Computed values

| Formula | Symmetry | Case | Theory | Surface formation energy [J/m²] |
|---|---|---|---|---|
| Mg4Se3S | Pmn2_1 | (110)-oriented surface, MgS-terminated, with MgSe beneath | r²SCAN+rVV10 | 0.65 |